DFT results

orthorhombic OsSbAs [Pmn21]
functional: DFT-r2SCAN
volume of the conventional unit cell (Z = 2): 115.9 Å³

tetragonal Nd10OSe14 [I41/acd]
functional: optB86b-vdW
volume of the conventional unit cell: 5054 Å³
number of atoms in the cell: 200
volume per atom: 25.27 Å³

cubic ScTiZnGa [F-43m]
functional: DFT-r2SCAN
volume of the conventional unit cell: 272.5 Å³
number of formula units Z: 4

triclinic ordered YSe1.5S0.5 [P1]
functional: r2SCAN+D3(BJ)-ATM
volume of the conventional unit cell: 152.1 Å³
number of atoms in the cell: 6

Ba8Zr3Sb4O24 [I4/mmm]
functional: DFT-HSE06
volume of the conventional unit cell: 1134 Å³
number of atoms in the cell: 78

triclinic ZrO2I2 [P-1]
functional: SevenNet-l3i5+D3(BJ) (machine-learned potential)
volume of the conventional unit cell: 262.4 Å³
number of atoms in the cell: 10
volume per atom: 26.24 Å³

CuGa2 [Fm-3m]
functional: DFT-r2SCAN
volume of the conventional unit cell: 190.1 Å³
number of atoms in the cell: 12

orthorhombic PtPd2 [Fmmm]
functional: DFT-PBEsol
volume of the conventional unit cell: 176.1 Å³
number of formula units Z: 4

cubic MnPuF6 [Fm-3m]
functional: r2SCAN+U
volume of the conventional unit cell: 616.6 Å³
number of atoms in the cell: 32

tetragonal SrRh4Zn8 [I4/mmm]
functional: DFT-r2SCAN
volume of the conventional unit cell: 409.5 Å³
number of atoms in the cell: 26

orthorhombic RbCoVO4 [Pna21]
functional: PBE+U
volume of the conventional unit cell (28 atoms): 506.2 Å³

monoclinic ScHOSe [P21/m]
functional: DFT-PBEsol
volume of the conventional unit cell: 111.8 Å³
number of formula units Z: 2